- Rh2TeSeBr2 (space group Cm): r2SCAN+rVV10 electric field gradient Vzz at Te -16.9 ×10²¹ V/m², asymmetry parameter of the electric field gradient at Te 0.61, electric field gradient Vzz at Se -9.39 ×10²¹ V/m², asymmetry parameter of the electric field gradient at Se 0.82
- LaScN2 (space group P4/nmm): DFT (r2SCAN) total magnetic moment per atom 0.0 Bohr magnetons per atom
- Sc4O (space group Cmce): DFT (r2SCAN) rms displacement of Sc along the a axis at 298 K 0.084 Å, RMS atomic displacement (Sc, b axis, 298 K) 0.082 Å, r.m.s. amplitude of thermal vibration of Sc along the c-axis at T = 298 K 0.090 Å, rms displacement of O along the a axis at 298 K 0.088 Å, RMS atomic displacement (O, b axis, 298 K) 0.086 Å, r.m.s. amplitude of thermal vibration of O along the c-axis at T = 298 K 0.082 Å
- Ga2Bi2Te5 (space group P-3m1): optB88-vdW density of states within about 0.2 eV of the Fermi energy 0.366 states/eV per atom
- Sr2Mg3In4Al (space group P-4m2): DFT (r2SCAN) electric field gradient Vzz at Sr 2.25 ×10²¹ V/m², asymmetry parameter of the electric field gradient at Sr 0.76, absolute value of the nuclear quadrupole coupling constant of strontium 16.6 MHz, highest pure quadrupole resonance frequency of strontium 2.63 MHz, electric field gradient Vzz at Al -0.31 ×10²¹ V/m², asymmetry parameter of the electric field gradient at Al 0.00
- Cu2NiS3 (space group Cc): DFT (r2SCAN) logarithmic derivative of the magnetic moment with respect to volume 2.92, modulus of hydrostatic compression 89.6 GPa
- Yb3Zn11 (space group Immm): DFT (r2SCAN) real part of the dielectric function at 633 nm -15, imaginary part of the dielectric constant at a wavelength of 633 nm 21
- LiHfSnS4 (space group Imma): DFT (r2SCAN) wavelength of the reflectance dip 420 nm, reflectance at the local minimum of the reflection spectrum 21 %
- amorphous Al67Hf33 oxide: r2SCAN with HSE06's shift (remark: a learned potential made the glass) calculated optical band gap (Tauc) 5.893 eV, n(633 nm) 1.842
- Ca2Ir12Si7 (space group P-6): DFT (r2SCAN) Ir 5d PDOS per atom integrated over occupied states 8.1, mean energy of the filled iridium 5d states measured from the Fermi level -3.39 eV, Si 3p PDOS per atom integrated over occupied states 2.8, mean energy of the filled silicon 3p states measured from the Fermi level -4.84 eV
- Hf5Mn4Ru (space group P4/mmm): HISS (remark: doubtful: it relaxed to a cell whose proportions differ from the given one's by over 8%) total magnetic moment per atom 0.8 Bohr magnetons per atom
- Ti2VMoC4 (space group R3m): DFT (PBEsol) (remark: without LO-TO splitting) top zone-centre optical mode 726 1/cm
- YPd2Al3 (space group P6/mmm): DFT (r2SCAN) distance between the nearest palladium and aluminum atoms 2.61 Å, distance between the nearest yttrium and palladium atoms 3.10 Å
- DyRhSn (space group P-62m): DFT (r2SCAN) wavelength of the reflectance dip 700 nm, reflectance at the local minimum of the reflection spectrum 44 %
- SmCo(SeO3)2Cl (space group P-1): r2SCAN+U shifted to the HSE06 gap n(589 nm) at 10° from the b axis 1.88, refractive index at 589 nm for light polarized almost perpendicular to the bc plane 1.90, index of refraction at 589 nm for light polarized 7° from the c-axis 1.94
- Cs2KMnF6 (space group I4/mmm): r2SCAN+U ΔE_hull 0.0 meV per atom, density 4.26 g cm⁻³ [lab value: density 4.25 g/cm³ (powder, X-ray diffraction)]
- K2NaYCl6 (space group R-3), +1.5% equibiaxial strain in (0001): DFT (r2SCAN) absorption edge at α = 10 μm⁻¹ 5.974 eV, reflectance (589 nm) 6.466 %, refractive index n (λ = 589 nm) 1.682, k at 589 nm 0.000, refractive index n (λ = 193 nm) 2.134, k at 193 nm 0.897
- P-4m2 CdZnTe2(100) [zincblende (110)] on F-43m CdTe(100), fit 2: r2SCAN+rVV10 with HSE06 band edges valence band offset of CdZnTe2 with respect to CdTe 0.164 eV, conduction band offset of CdZnTe2 with respect to CdTe 0.402 eV
- YAg2GaS4 (space group P1), H at an interstitial site (H_{i}), under the most favorable growth conditions for the defect: r2SCAN with HSE06 band edges defect formation energy E^f for a mid-gap Fermi level 1.06 eV
- Eu2VMoO6 (space group P-1): r2SCAN+U Eu 5d contribution to N(EF) in states per eV per Eu atom 0.044, Eu 4f contribution to N(EF) in states per eV per Eu atom 4.16, V 3d contribution to N(EF) in states per eV per V atom 0.43, Mo 4d contribution to N(EF) in states per eV per Mo atom 0.092, O 2p contribution to N(EF) in states per eV per O atom 0.069
- MoNi (space group Pmma): DFT (PBEsol) V/N 13 A^3/atom
- EuCuOSe (space group P4/nmm): DFT (r2SCAN) absolute value of the nuclear quadrupole coupling constant of oxygen 0.114 MHz, highest pure quadrupole resonance frequency of oxygen 0.034 MHz, electric field gradient Vzz at Se -6.19 ×10²¹ V/m², asymmetry parameter of the electric field gradient at Se 0.00
- double perovskite La2NiRuO6(10-1) surface, top layer 2 O, then O: DFT (r2SCAN) magnetization integrated within the sphere around each topmost Ni atom 1.48 μB, magnetization integrated within the sphere around each topmost Ru atom 0.98 μB
- HfTi2Ni3PdAs4 (space group Pm), electrons in the conduction band: HSE06 + SOC S (600 K, doping 1e+18 cm⁻³) -15 μV K⁻¹, S (600 K, doping 1e+19 cm⁻³) -16 μV K⁻¹, S (600 K, doping 1e+20 cm⁻³) -25 μV K⁻¹, S (600 K, doping 1e+21 cm⁻³) -57 μV K⁻¹
- paramontroseite VO2(100) surface (space group Pnma), thickness t = 9.3 Å: DFT (r2SCAN) specific surface energy 0.5 J/m²
- ZrPt2S2Se4 (space group Cm): DD-RSH-CAM calculated E_gap 1.1 eV
- Sc2Co5NiB2 (space group P4/mbm): DFT (r2SCAN) Sc atomic magnetic moment μ(Sc) -0.15 μB, Ni atomic magnetic moment μ(Ni) 0.83 μB, B atomic magnetic moment μ(B) -0.06 μB
- Cu2ZnSiSe4 (space group I-42m): DFT (r2SCAN) (remark: signs depend on the cell's orientation) r63 (electronic contribution) 1.82 pm/V, r41 (electronic contribution) 1.70 pm/V
- La8PtAu2 (space group C2/m): DFT (r2SCAN) real part of the dielectric function at 633 nm -12, imaginary part of the dielectric constant at a wavelength of 633 nm 23
- NbRuCoAg (space group Pmmm), Fe replacing Co (FeCo), site fraction 1/8: r2SCAN+rVV10 density of states within about 0.4 eV of the Fermi energy 0.557 states/eV per atom, spin polarization ratio near the Fermi energy -20.56 %, net μ_spin per cell 9.2 μB, max. atomic spin moment ms 2.613 μB
- MnSc2Se4 (space group C2/m), T/K = 600: DFT (r2SCAN) lattice thermal conductivity along the a axis within a single 100 nm grain 0.94 W/m-K, κL along b in a single 100 nm grain 1.7 W/m-K, grain-interior phonon thermal conductivity parallel to c at 100 nm grain size 1.2 W/m-K
- Pt2In (space group P6_3/mmc), under an applied pressure of 15 GPa: DFT (r2SCAN) density of states within about 0.2 eV of the Fermi energy 0.253 states/eV per atom